Calculated properties

CuBS2(1 0 -1) (space group P21), Cu termination above S by r2SCAN -> E_surf 0.45 J m⁻²
Al0.25Ga0.75As0.5625Sb0.4375/InGaAs (In fraction 0.375) heterojunction grown on InP(001) by HSE06+SOC -> CBO (In0.375Ga0.625As relative to Al0.25Ga0.75As0.5625Sb0.4375) -0.611 eV, VBO (Al0.25Ga0.75As0.5625Sb0.4375 relative to In0.375Ga0.625As) 0.199 eV, calculated energy gap of Al0.25Ga0.75As0.5625Sb0.4375 1.015 eV, calculated energy gap of In0.375Ga0.625As 0.602 eV